Crystal; Space group; Method; Result
aluminum monoxycarbide (Al2CO); P-4m2; PET-OMAD-S (machine-learned potential); "volume of the unit cell 44.20 Å³; number of formula units Z 1"
Ag2Na2S4Th; C2/m; r²SCAN; unit-cell volume (Z = 2) 417.0 Å³
C16H20N10O4S2Zn; P-1; r²SCAN+rVV10; volume of the conventional unit cell (53 atoms) 528.4 Å³
BaHf2O6Sr; P4/mmm; GGA-PBEsol; "conventional cell volume 139.9 Å³; number of formula units Z 1; volume per atom 13.99 Å³"
monazite-type lanthanum chromate(V); -; r²SCAN+U; "conventional cell volume (24 atoms) 329.3 Å³; volume per atom 13.72 Å³"
LuSbY; P4/nmm; PET-OMAD-S (machine-learned potential); "conventional cell volume 157.3 Å³; number of atoms in the cell 6"
CIn2NSc6; Fm-3m; GGA-PBEsol; cell volume (Z = 4) 708.2 Å³
Ge2Nb2YZr; P4mm; HSE; "cell volume V 118.4 Å³; number of atoms in the cell 6"
Al4InPtY; P4/mmm; r²SCAN+SOC; unit cell volume (7 atoms) 133.6 Å³
chalcopyrite cadmium silicon arsenide; -; revPBE+D3; "unit cell volume 372.8 Å³; number of formula units Z 4"
Co2CuPt; P4/nmm; r²SCAN; "cell volume (8 atoms) 97.76 Å³; volume per atom 12.22 Å³"
CrFe2P3; Pnma; r²SCAN; "unit cell volume (Z = 4) 289.4 Å³; volume per atom 12.06 Å³"
Sc3Sb2N2; R-3m; r²SCAN; "volume of the conventional unit cell (hexagonal axes) 379.7 Å³; number of atoms in the cell 21"
Li3YPt2; C2/m; r²SCAN; unit cell volume (Z = 4) 402.7 Å³
Cl6Cs2KRh; Fm-3m; r²SCAN; "volume of the conventional unit cell (Z = 4) 1205 Å³; volume per atom 30.13 Å³"
Hf2SiGeS2; P-4m2; PET-OMAD-S (machine-learned potential); "volume of the unit cell 99.29 Å³; number of formula units Z 1"
Mg2Hg2SSeTe2; P4mm; rev-vdW-DF2; "unit cell volume 196.5 Å³; number of formula units Z 1"
ordered Si0.5Ge0.125Sn0.375; Pmm2; r²SCAN; "unit cell volume 204.0 Å³; number of atoms in the cell 8"
PtSiTi; Pnma; LDA; "unit cell volume 171.1 Å³; number of atoms in the cell 12"
PbZn2SeTe2; Imm2; r²SCAN; "cell volume 382.1 Å³; number of formula units Z 2"
chloropyromorphite (lead chlorophosphate); -; HSE06+D3; unit cell volume (42 atoms) 622.0 Å³
As3GaIn7Sb5; P3m1; GGA-PBEsol; "unit cell volume 504.3 Å³; number of formula units Z 1"
ordered Sc0.75Al0.25N; R-3m; CHGNet 0.3.0 (machine-learned potential); "volume of the conventional unit cell (hexagonal axes) 257.2 Å³; number of atoms in the cell 24; volume per atom 10.72 Å³"
Ga2AlBP4; I-42m; LDA; "volume of the unit cell 277.5 Å³; number of atoms in the cell 16"